DFT results

## SnRh4Y3 (No. 166)
r2SCAN results
formation energy relative to the convex hull: 49 meV atom⁻¹
cohesion energy: 5.49 eV atom⁻¹
DOS(EF): 0.72 per eV per atom
unrenormalised electronic heat capacity coefficient: 13.60 mJ/(mol K²)
density ρ: 8.70 g cm⁻³
formation energy with SOC: -0.813 eV atom⁻¹

## TaTiFeO6 (No. 102)
r²SCAN+U results
vibrational contribution to the entropy at 50 K: 9.9 J/(mol K)
vibrational contribution to the entropy at 100 K: 36.0 J/(mol K)
vibrational contribution to the entropy at 200 K: 102.6 J/(mol K)
vibrational contribution to the entropy at 298 K: 162.9 J/(mol K)
vibrational contribution to the entropy at 600 K: 297.0 J/(mol K)
vibrational contribution to the entropy at 1000 K: 405.9 J/(mol K)

## LaCu2F6 (C2/m)
r2SCAN results
vibrational contribution to the entropy at 50 K: 33.3 J/(mol K)
vibrational contribution to the entropy at 100 K: 93.6 J/(mol K)
vibrational contribution to the entropy at 200 K: 200.7 J/(mol K)
vibrational contribution to the entropy at 298 K: 277.2 J/(mol K)
vibrational contribution to the entropy at 600 K: 425.7 J/(mol K)
vibrational contribution to the entropy at 1000 K: 539.1 J/(mol K)

## BiAgGeTe3 (No. 44)
r²SCAN+rVV10 results
formation energy relative to the convex hull: 63 meV atom⁻¹
cohesion energy: 2.98 eV atom⁻¹
DOS(EF): 0.03 per eV per atom
unrenormalised electronic heat capacity coefficient: 0.48 mJ/(mol K²)
density ρ: 7.57 g cm⁻³
formation energy with SOC: -0.070 eV atom⁻¹

## Co6Ti2ZrP6 (No. 69)
PBEsol+DMFT results
electronic specific-heat coefficient γ: 56.25 mJ/(mol K²)

## BiPd7 (No. 225)
r2SCAN results
formation energy relative to the convex hull: 9 meV atom⁻¹
cohesion energy: 4.01 eV atom⁻¹
DOS(EF): 1.18 per eV per atom
unrenormalised electronic heat capacity coefficient: 22.24 mJ/(mol K²)
density ρ: 12.38 g cm⁻³
formation energy with SOC: -0.111 eV atom⁻¹

## Rb2MnF5 (P4/mmm)
r²SCAN+U results
vibrational contribution to the entropy at 50 K: 40.8 J/(mol K)
vibrational contribution to the entropy at 100 K: 100.8 J/(mol K)
vibrational contribution to the entropy at 200 K: 194.4 J/(mol K)
vibrational contribution to the entropy at 298 K: 260.8 J/(mol K)
vibrational contribution to the entropy at 600 K: 390.4 J/(mol K)
vibrational contribution to the entropy at 1000 K: 490.4 J/(mol K)

## InRu6Ta5 (No. 10)
r2SCAN results
formation energy relative to the convex hull: 60 meV atom⁻¹
cohesion energy: 7.03 eV atom⁻¹
DOS(EF): 0.65 per eV per atom
unrenormalised electronic heat capacity coefficient: 18.4 mJ/(mol K²)
density ρ: 14.23 g cm⁻³
formation energy with SOC: -0.379 eV atom⁻¹